{"compound": "YCu2AgP2 (yttrium copper silver phosphide)", "space_group": "P-3m1, No. 164", "method": "r2SCAN", "N(E_F) [per eV per atom]": 0.085}
{"compound": "Mg3PtIn3Ge2 (magnesium platinum indium germanide)", "space_group": "P-62m, No. 189", "method": "r2SCAN", "N(E_F) [per eV per atom]": 0.15}
{"compound": "V4Ge2CN", "space_group": "P-3m1", "method": "r2SCAN", "N(E_F) [per eV per atom]": 0.60}
{"compound": "Mg-Ir-In compound Mg3Ir2In2", "space_group": "R-3m, No. 166", "method": "r2SCAN", "N(E_F) [per eV per atom]": 0.42}
{"compound": "Ta-Rh-Zn compound Ta2Rh4Zn3", "space_group": "C2/m, No. 12", "method": "r2SCAN", "N(E_F) [per eV per atom]": 0.35}
{"compound": "Ca4Pd5P5 (calcium palladium phosphide)", "space_group": "Cmcm, No. 63", "method": "r2SCAN", "N(E_F) [per eV per atom]": 0.34}
{"compound": "Ti-Rh-Ir compound TiRhIr2", "space_group": "P4/mmm, No. 123", "method": "r2SCAN", "N(E_F) [per eV per atom]": 0.69}
{"compound": "Sc-Mg-Ag-Ga compound ScMgAgGa", "space_group": "F-43m, No. 216", "method": "r2SCAN", "N(E_F) [per eV per atom]": 0.33}
{"compound": "Y-Mg-Cu compound YMgCu", "space_group": "Pnma, No. 62", "method": "r2SCAN", "N(E_F) [per eV per atom]": 0.64}
{"compound": "Pd-Cu-Au compound PdCuAu2", "space_group": "P4/mmm, No. 123", "method": "r2SCAN", "N(E_F) [per eV per atom]": 0.30}
{"compound": "Mn-Pt-Cu compound Mn2Pt3Cu", "space_group": "Pmmm, No. 47", "method": "r2SCAN", "N(E_F) [per eV per atom]": 0.34}
{"compound": "HoMo6S8 (holmium molybdenum sulfide)", "space_group": "R-3, No. 148", "method": "r2SCAN", "N(E_F) [per eV per atom]": 0.37}